We ran PBEsol+DMFT on Al₅CoRu₄ [P4/mmm, tetragonal] (constrained to the Cu₄CoAl₅ lattice) and found that its electronic heat capacity coefficient is 19.15 mJ/(mol K²).

When Pt₂CoSc₃ [P4/mmm, tetragonal] (under biaxial strain of +0.75% in the (001) plane) is calculated with PBEsol+DMFT, the electronic heat capacity coefficient is 15.966 mJ/(mol K²).

When rock-salt TiC [Fm-3m] is calculated with PBEsol+DMFT, the electronic heat capacity coefficient is 0.690 mJ/(mol K²). In experiments on it, the Sommerfeld coefficient is 0.51 mJ/(mol K²) (B1 (NaCl type)).

We ran PBEsol+DMFT on VNi2Ga [Fm-3m] and found that its electronic heat capacity coefficient is 10.028 mJ/(mol K²).

When CoRhYP₂ [I4̄m2, tetragonal] is calculated with PBEsol+DMFT (remark: not the ground state), the electronic heat capacity coefficient is 15.570 mJ/(mol K²).

When In₂AlGaCo₃ [C2/m, monoclinic] is calculated with PBEsol+DMFT, the electronic heat capacity coefficient is 23.772 mJ/(mol K²).

When ZrNiGeAs [P4/nmm, tetragonal] (2 GPa) is calculated with PBEsol+DMFT, the electronic heat capacity coefficient is 8.644 mJ/(mol K²).

We ran PBEsol+DMFT on SmYCo [Immm] (+1% biaxial strain in the (100) plane, other dimensions held) and found that its electronic heat capacity coefficient is 9.696 mJ/(mol K²).

When Ni₃PdPt₂ [P3m1, trigonal] is calculated with PBEsol+DMFT, the electronic heat capacity coefficient is 78.30 mJ/(mol K²).

We ran PBEsol+DMFT on TiCaS₃ [Pm3̄m, cubic] and found that its electronic heat capacity coefficient is 1.375 mJ/(mol K²).

We ran PBEsol+DMFT on LaNi2B2C [I4/mmm] (on the lattice of LaIr2B2C) and found that its electronic heat capacity coefficient is 7.122 mJ/(mol K²).

When CuRu₂Hf₃ [P4/mmm, tetragonal] is calculated with PBEsol+DMFT, the electronic heat capacity coefficient is 6.708 mJ/(mol K²).

When TiTa [Pm3̄m, cubic] (m/n superlattice, m = 1, n = 1) is calculated with PBEsol+DMFT, the electronic heat capacity coefficient is 12.066 mJ/(mol K²).

When ordered V₂CS₀.₅Se₀.₅ [P6̄m2, hexagonal] is calculated with PBEsol+DMFT, the electronic heat capacity coefficient is 8.284 mJ/(mol K²).

When Ni₃Co₃Ir₂ [Pmn2₁, orthorhombic] (m/n superlattice, m = 2, n = 2) is calculated with PBEsol+DMFT, the electronic heat capacity coefficient is 94.48 mJ/(mol K²).

We ran PBEsol+DMFT on PdPt₂Ge [Fmmm, orthorhombic] and found that its electronic heat capacity coefficient is 1.556 mJ/(mol K²).

When the (110) surface plane of ZnRh₄Hf₅ [P4/mmm, tetragonal] (thickness t = 9.3 Å) is calculated with PBEsol+DMFT, the electronic heat capacity coefficient is 11.81 mJ/(mol K²).

When CuCoBa₂N [P4/mmm, tetragonal] (constrained to the Ba₂CoAuN lattice) is calculated with PBEsol+DMFT, the electronic heat capacity coefficient is 31.530 mJ/(mol K²).

We ran PBEsol+DMFT on Ni₅Pt₄ [I4/mmm, tetragonal] and found that its electronic heat capacity coefficient is 78.165 mJ/(mol K²).

When SnVS₄ [P2₁/c, monoclinic] is calculated with PBEsol+DMFT, the electronic heat capacity coefficient is 30.684 mJ/(mol K²).

When Zr4TiAl3 [Fmmm] is calculated with PBEsol+DMFT, the electronic heat capacity coefficient is 28.296 mJ/(mol K²).

When the (112̄0) surface plane of CoTi₃S₆ [R3̄, rhombohedral] (thickness t = 5.7 Å) is calculated with PBEsol+DMFT, the electronic heat capacity coefficient is 38.79 mJ/(mol K²).

When Ir3Co4 [Imm2] is calculated with PBEsol+DMFT (remark: not the ground state), the electronic heat capacity coefficient is 60.564 mJ/(mol K²).

When In₅Ni₂Zr [I4/mmm, tetragonal] is calculated with PBEsol+DMFT, the electronic heat capacity coefficient is 8.088 mJ/(mol K²).